{"compound": "Mn₃Ru₄Ga", "space_group": "Pmmm, No. 47", "method": "DFT-r2SCAN", "interband ε2 (0.5 eV)": 74, "interband ε2 (0.75 eV)": 81, "interband ε2 (1 eV)": 53, "interband ε2 (1.25 eV)": 39, "interband ε2 (1.5 eV)": 31, "interband ε2 (2 eV)": 26}
{"compound": "TaFeNiRu", "space_group": "Pmmm, No. 47", "method": "DFT-r2SCAN", "interband ε2 (0.5 eV)": 32, "interband ε2 (0.75 eV)": 29, "interband ε2 (1 eV)": 29, "interband ε2 (1.25 eV)": 33, "interband ε2 (1.5 eV)": 31, "interband ε2 (2 eV)": 41}
{"compound": "Fe₅Al₃", "space_group": "Im3̄m, No. 229", "method": "DFT-r2SCAN", "interband ε2 (0.5 eV)": 92, "interband ε2 (0.75 eV)": 44, "interband ε2 (1 eV)": 22, "interband ε2 (1.25 eV)": 17, "interband ε2 (1.5 eV)": 13, "interband ε2 (2 eV)": 12}
{"compound": "CaAu₂Zn₆", "space_group": "P4/mmm, No. 123", "method": "DFT-r2SCAN", "interband ε2 (3 eV)": 8.8, "interband ε2 (5 eV)": 2.8}
{"compound": "Ta₂Rh₂Au", "space_group": "P4/mbm, No. 127", "method": "DFT-r2SCAN", "interband ε2 (0.5 eV)": 67, "interband ε2 (0.75 eV)": 43, "interband ε2 (1 eV)": 35, "interband ε2 (1.25 eV)": 29, "interband ε2 (1.5 eV)": 26, "interband ε2 (2 eV)": 18}
{"compound": "CaRhZn", "space_group": "Pnma, No. 62", "method": "DFT-r2SCAN", "interband ε2 (0.5 eV)": 46, "interband ε2 (0.75 eV)": 34, "interband ε2 (1 eV)": 29, "interband ε2 (1.25 eV)": 26, "interband ε2 (1.5 eV)": 23, "interband ε2 (2 eV)": 17}
{"compound": "NbPd2Au6", "space_group": "C2/m", "method": "DFT-r2SCAN", "interband ε2 (0.5 eV)": 64, "interband ε2 (0.75 eV)": 40, "interband ε2 (1 eV)": 32, "interband ε2 (1.25 eV)": 28, "interband ε2 (1.5 eV)": 29, "interband ε2 (2 eV)": 35}
{"compound": "Ca2Au3", "space_group": "P4/mbm", "method": "DFT-r2SCAN", "interband ε2 (0.5 eV)": 24, "interband ε2 (0.75 eV)": 18, "interband ε2 (1 eV)": 31, "interband ε2 (1.25 eV)": 33, "interband ε2 (1.5 eV)": 28, "interband ε2 (2 eV)": 11}
{"compound": "MgGa2", "space_group": "Cmmm", "method": "DFT-r2SCAN", "interband ε2 (3 eV)": 8.7, "interband ε2 (5 eV)": 1.9}
{"compound": "LaAu₃Bi", "space_group": "Cmcm, No. 63", "method": "DFT-r2SCAN", "interband ε2 (0.5 eV)": 65, "interband ε2 (0.75 eV)": 44, "interband ε2 (1 eV)": 37, "interband ε2 (1.25 eV)": 30, "interband ε2 (1.5 eV)": 22, "interband ε2 (2 eV)": 18}
{"compound": "Sc2MgGaC", "space_group": "P4/mmm", "method": "DFT-r2SCAN", "interband ε2 (0.5 eV)": 22, "interband ε2 (0.75 eV)": 26, "interband ε2 (1 eV)": 16, "interband ε2 (1.25 eV)": 13, "interband ε2 (1.5 eV)": 13, "interband ε2 (2 eV)": 13}
{"compound": "Au3Zn2", "space_group": "Fdd2", "method": "DFT-r2SCAN", "interband ε2 (0.5 eV)": 61, "interband ε2 (0.75 eV)": 35, "interband ε2 (1 eV)": 34, "interband ε2 (1.25 eV)": 38, "interband ε2 (1.5 eV)": 38, "interband ε2 (2 eV)": 22}